Simulation summary

Formula  Space group  System  Method  Result  lab value
zirconium(IV) carbide  P6₃/mmc  -  r2SCAN  volumetric mass density 6.22 g/cm³; atomization energy per atom 7.09 eV per atom; total DOS at the Fermi energy 0.26 per eV per atom  ZrC (NaCl-type, Fm-3m): cohesive energy = 7.86 eV per atom; ZrC (cubic, Fm-3m): density = 6.6 g/cm³ (293 K)
silver tetrachloroaurate  I4/m  -  rev-vdW-DF2  enthalpy of formation -0.40 eV per atom  -
HfSnO₄  Cmmm  -  PBEsol  computed band gap Eg 2.31 eV  -
orthorhombic lanthanum gallium oxide  -  -  r2SCAN  volumetric mass density 7.21 g/cm³; formation energy ΔEcp relative to the most competing phases -16 meV per atom; atomization energy per atom 6.02 eV per atom  density = 7.208 g/cm³ (perovskite, from unit-cell volume)
Ti₃Nb₃HgIn  R3  -  PBEsol  volumetric mass density 8.71 g/cm³; total DOS at the Fermi energy 1.51 per eV per atom  -
HfSc₃N₄  Pm3̄m  -  PBEsol  modulus of rigidity (Hill average) 184.2 GPa; Young's modulus E in the Hill approximation 439.2 GPa; maximum zone-centre vibrational frequency of the computational cell 539.0 cm^-1; enthalpy of mixing ΔH_mix from the Fm3̄m end members HfN and ScN -75.15 meV per atom; polycrystalline Poisson's ratio ν (Hill average) 0.192; longitudinal wave velocity of the polycrystalline aggregate 8.385 km s⁻¹  -
wurtzite BP  P63mc  -2.4% biaxial strain in the (11-20) plane  WC  computed band gap Eg 0.40 eV  unstrained BP (F-43m): band gap = 2.0 eV (298 K)
Cd₃MnO₄  Pm3̄m  -  LDA  computed band gap Eg 0.00 eV  -